DFT results

According to r²SCAN with hybrid band edges, a film of a-Nb0.9Al0.1O2.4 on 4H-SiC (remark: a learned potential made the glass; this method failed a lab check: barrier for electrons) has a conduction band offset (barrier for electrons) of -0.183 eV. According to r²SCAN with hybrid band edges, a film of a-Ga0.7Zr0.3O1.65 on SiGe (remark: a learned potential made the glass; this method failed its lab check) has a conduction band offset (barrier for electrons) of 0.588 eV and a valence band offset (barrier for holes) of 3.833 eV. According to r²SCAN with HSE06 band edges, the CdTe(001)/TiGe2 interface (remark: this method failed a lab check: a barrier's change between two contacts on one III–V crystal; this method failed a lab check: a barrier's change between two nitrides or other such compounds on Si or Ge) has a Schottky barrier Φn of 0.323 eV and a Schottky barrier Φp of 0.920 eV. At the r²SCAN+rVV10 with HSE06 band edges level, a La(111) coating on SrF2(111) shows a Schottky barrier Φn of 1.89 eV. According to r²SCAN+rVV10 with HSE06 band edges, MgO(100) [Fm-3m] covered by Ru5Si3(010) [Pbam] (remark: this method failed a lab check: a barrier's change between two metals on one substrate) has a Schottky barrier Φn of 3.17 eV and a Schottky barrier Φp of 3.52 eV. According to r²SCAN with HSE06 band edges, the CdZnTe2(001)/Zr3Si2 interface (remark: this method failed its lab check) has a Schottky barrier Φn of 0.31 eV and a Schottky barrier Φp of 1.17 eV. According to r²SCAN+rVV10 with HSE06 band edges, GeO2(10-11) [P3_121] covered by FeNi3(100) [Pm-3m] (remark: this method failed a lab check: a barrier's change between two metals on one substrate) has a Schottky barrier Φn of 1.18 eV and a Schottky barrier Φp of 4.26 eV. According to r²SCAN+rVV10 with HSE06 band edges, a Ti(0001) coating on LiYF4(101) has a Schottky barrier Φn of 3.12 eV. According to r²SCAN+rVV10 with HSE06 band edges, SrHBr(001) [P4/nmm] covered by Ti2AlC(0001) [P6_3/mmc] (remark: this method failed a lab check: a barrier's change between two metals on one substrate) has a Schottky barrier Φn of 0.693 eV and a Schottky barrier Φp of 4.08 eV. According to r²SCAN+rVV10 with HSE06 band edges, monolayer SnS2 on NiTe2 (remark: this method failed a lab check: a barrier's change between two contacts, against spectra) has a Schottky barrier Φn of 0.276 eV and a Schottky barrier Φp of 2.188 eV. At the r²SCAN+rVV10 with HSE06 band edges level, a K(110) coating on baddeleyite-structured HfO2(001) shows a Schottky barrier Φn of 0.80 eV. At the r²SCAN+rVV10 with HSE06 band edges level, As2Se3(010) [P2_1/c] covered by Ta2Ni(110) [I4/mcm] (remark: this method failed a lab check: a barrier's change between two metals on one substrate) shows a Schottky barrier Φn of 1.02 eV and a Schottky barrier Φp of 0.943 eV. At the r²SCAN+rVV10 with HSE06 band edges level, Pm-3m ZrIr3(111) on R-3m Ba3V2O8(0001) (remark: this method failed a lab check: a barrier's change between two metals on one substrate) shows a Schottky barrier Φn of 1.08 eV and a Schottky barrier Φp of 4.26 eV. At the r²SCAN with HSE06 band edges level, the Si(110)/ScSi interface, with Be segregated at the interface (remark: this method failed its lab check) shows a Schottky barrier Φn of 0.48 eV and a Schottky barrier Φp of 0.64 eV. According to r²SCAN+rVV10 with HSE06 band edges, Fm-3m TaN(100) on Pa-3 MgSe2(100) (remark: this method failed a lab check: a barrier's change between two metals on one substrate) has a Schottky barrier Φn of 1.75 eV and a Schottky barrier Φp of 0.91 eV. According to r²SCAN with HSE06 band edges, ScRh on 4H-SiC(0001) (remark: this method failed its lab check) has a Schottky barrier Φn of 1.36 eV and a Schottky barrier Φp of 1.77 eV. At the r²SCAN with HSE06 band edges level, the InAlAs2(001)/NbRh3 interface (remark: this method failed its lab check) shows a Schottky barrier Φn of 0.70 eV and a Schottky barrier Φp of 0.66 eV. According to r²SCAN with HSE06 band edges, Fe5Si3 on β-Ga2O3(100) (remark: this method failed its lab check) has a Schottky barrier Φn of 0.09 eV and a Schottky barrier Φp of 4.10 eV. At the r²SCAN with HSE06 band edges level, Lu on AlSb(110) (remark: this method failed a lab check: a barrier's change between two contacts on one III–V crystal; this method failed a lab check: a barrier's change between two nitrides or other such compounds on Si or Ge) shows a Schottky barrier Φn of 0.67 eV and a Schottky barrier Φp of 0.90 eV. According to r²SCAN+rVV10 with HSE06 band edges, MoS2(0001) [R3m] covered by SrSn2As2(0001) [R-3m] (remark: this method failed a lab check: a barrier's change between two metals on one substrate) has a Schottky barrier Φn of 0.292 eV and a Schottky barrier Φp of 1.12 eV. At the r²SCAN+rVV10 with HSE06 band edges level, MgBr2(0001) [P-3m1] covered by Cu3Al(100) [Pmmn] (remark: this method failed a lab check: a barrier's change between two metals on one substrate) shows a Schottky barrier Φn of 2.12 eV and a Schottky barrier Φp of 3.34 eV. According to r²SCAN with hybrid band edges, a film of a-Al0.9P0.1O1.6 on GaN (remark: a learned potential made the glass; this method failed a lab check: barrier for electrons) has a conduction band offset (barrier for electrons) of 2.931 eV. At the r²SCAN with HSE06 band edges level, Ir on β-Ga2O3(010) (remark: this method failed its lab check) shows a Schottky barrier Φn of 1.16 eV and a Schottky barrier Φp of 3.02 eV. In experiments on Ir on Ga2O3 (β), the Schottky barrier for electrons is 1.29 eV (n-type, e-beam evaporated contact, ideality factor 1.45, I-V). According to r²SCAN with HSE06 band edges, the CdSe(10-10)/Ni2Ge interface (remark: this method failed a lab check: a barrier's change between two contacts on one III–V crystal; this method failed a lab check: a barrier's change between two nitrides or other such compounds on Si or Ge) has a Schottky barrier Φn of 0.24 eV and a Schottky barrier Φp of 1.17 eV. According to r²SCAN+rVV10 with HSE06 band edges, PbTiO3(100) [Pm-3m] covered by Ac(100) [Fm-3m] (remark: this method failed a lab check: a barrier's change between two metals on one substrate) has a Schottky barrier Φn of -0.04 eV and a Schottky barrier Φp of 2.74 eV. According to r²SCAN+rVV10 with HSE06 band edges, As2SO6(001) [P2_12_12] covered by NdPt2(111) [Fd-3m] (remark: this method failed a lab check: a barrier's change between two metals on one substrate; 4f levels left out) has a Schottky barrier Φn of 2.40 eV and a Schottky barrier Φp of 3.32 eV. According to r²SCAN+rVV10 with HSE06 band edges, Bi12SiO20(110) [I23] covered by Ta(110) [Im-3m], coincidence cell 2 (remark: this method failed a lab check: a barrier's change between two metals on one substrate) has a Schottky barrier Φn of 1.67 eV and a Schottky barrier Φp of 1.70 eV. According to r²SCAN+rVV10 with HSE06 band edges, Fm-3m Cu(111) on Fm-3m Mg2Ge(111) (remark: this method failed a lab check: a barrier's change between two metals on one substrate) has a Schottky barrier Φn of -0.0682 eV and a Schottky barrier Φp of 0.489 eV. At the r²SCAN with HSE06 band edges level, the Si(111)/CaAg interface (remark: this method failed its lab check) shows a Schottky barrier Φn of 0.43 eV and a Schottky barrier Φp of 0.69 eV. At the r²SCAN with hybrid band edges level, amorphous Ta0.7Mg0.3O2.05 on monolayer WSe2 (remark: a learned potential made the glass; this method failed its lab check) shows a conduction band offset (barrier for electrons) of 0.788 eV and a valence band offset (barrier for holes) of 3.415 eV. According to r²SCAN+rVV10 with HSE06 band edges, SrAs(10-10) [P-62m] covered by Tl(10-11) [P6_3/mmc] (remark: this method failed a lab check: a barrier's change between two metals on one substrate) has a Schottky barrier Φn of -0.0416 eV and a Schottky barrier Φp of 0.613 eV. At the r²SCAN with hybrid band edges level, a film of a-Si0.7Sc0.3O1.85 on 4H-SiC (remark: a learned potential made the glass; this method failed a lab check: barrier for electrons) shows a conduction band offset (barrier for electrons) of 2.354 eV.